Calculated properties

2D heterostructure PtSTe/InSe by r2SCAN+rVV10 with HSE06 band edges (remark: this method failed a lab check: barrier for holes) -> E$_v$(bottom layer) - E$_v$(top layer) -1.45 eV
WTeS on MoSSe by r2SCAN+rVV10 with HSE06 band edges (remark: this method failed a lab check: barrier for holes) -> E$_v$(bottom layer) - E$_v$(top layer) 0.424 eV
2D heterostructure WS$_2$/MoSi$_2$N$_4$ by r2SCAN+rVV10 with HSE06 band edges (remark: this method failed a lab check: barrier for holes) -> E$_v$(bottom layer) - E$_v$(top layer) -0.136 eV
WSeTe on Mo0.75W0.25Te2 by r2SCAN+rVV10 with HSE06 band edges (remark: this method failed a lab check: barrier for holes) -> E$_v$(bottom layer) - E$_v$(top layer) -0.298 eV
TiNBr on Mo0.25W0.75Te2 by r2SCAN+rVV10 with HSE06 band edges (remark: unreliable, as it has next to no gap; this method failed a lab check: barrier for holes) -> E$_v$(bottom layer) - E$_v$(top layer) 1.315 eV
2D heterostructure LaOI/MoTe$_2$ by r2SCAN+rVV10 with HSE06 band edges (remark: this method failed a lab check: barrier for holes) -> E$_v$(bottom layer) - E$_v$(top layer) 1.94 eV
2D heterostructure WTe$_2$/Mo$_{0.25}$W$_{0.75}$Te$_2$ by r2SCAN+rVV10 with HSE06 band edges (remark: this method failed a lab check: barrier for holes) -> E$_v$(bottom layer) - E$_v$(top layer) -0.075 eV
2D heterostructure PtTeS/ZrSeS by r2SCAN+rVV10 with HSE06 band edges (remark: this method failed a lab check: barrier for holes) -> E$_v$(bottom layer) - E$_v$(top layer) 0.224 eV
MoTeS on HfS2 by r2SCAN+rVV10 with HSE06 band edges (remark: this method failed a lab check: barrier for holes) -> E$_v$(bottom layer) - E$_v$(top layer) -0.629 eV
HfNI on MoSe2 by r2SCAN+rVV10 with HSE06 band edges (remark: this method failed a lab check: barrier for holes) -> E$_v$(bottom layer) - E$_v$(top layer) -0.379 eV
2D heterostructure WTeS/MoSe$_2$ by r2SCAN+rVV10 with HSE06 band edges (remark: this method failed a lab check: barrier for holes) -> E$_v$(bottom layer) - E$_v$(top layer) 0.390 eV
2D heterostructure CdBr$_2$/PdSe$_2$ by r2SCAN+rVV10 with HSE06 band edges (remark: this method failed a lab check: barrier for holes) -> E$_v$(bottom layer) - E$_v$(top layer) 1.96 eV
2D heterostructure GaS/GaSe by r2SCAN+rVV10 with HSE06 band edges (remark: this method failed a lab check: barrier for holes) -> E$_v$(bottom layer) - E$_v$(top layer) 0.503 eV
BN on PtTeS by r2SCAN+rVV10 with HSE06 band edges (remark: this method failed a lab check: barrier for holes) -> E$_v$(bottom layer) - E$_v$(top layer) 0.217 eV
2D heterostructure MoSe$_2$/Mo$_{0.75}$W$_{0.25}$Te$_2$ by r2SCAN+rVV10 with HSE06 band edges (remark: this method failed a lab check: barrier for holes) -> E$_v$(bottom layer) - E$_v$(top layer) 0.554 eV
2D heterostructure WSi$_2$N$_4$/PtSe$_2$ by r2SCAN+rVV10 with HSE06 band edges (remark: this method failed a lab check: barrier for holes) -> E$_v$(bottom layer) - E$_v$(top layer) -0.134 eV
2D heterostructure CH/HfNBr by r2SCAN+rVV10 with HSE06 band edges (remark: unreliable, as it has next to no gap; this method failed a lab check: barrier for holes) -> E$_v$(bottom layer) - E$_v$(top layer) -1.79 eV